Calculated properties

r²SCAN run on cubic Ba2O6OsSc (space group Fm-3m, #225) finished: exothermicity of the CO2 uptake reaction = 1.29 eV per molecule, first-step gravimetric CO2 capacity = 10.9 %